Calculated properties

## rutile-type ZrO2 (space group P42/mnm)
a calculation of effective masses (r²SCAN on HSE06's structure, without spin-orbit coupling) results
splitting between the spin-up and spin-down conduction band minima: 0.00 eV
energy separation to the next conduction band at the CBM: 0.00 eV
minimum splitting between the top two valence bands near the VBM: 0.52 eV
mh* along the lightest direction: 1.88 m₀
hole effective mass in the heaviest direction: 2.09 m₀
magnitude of the exchange splitting of the valence band edge: 0.00 eV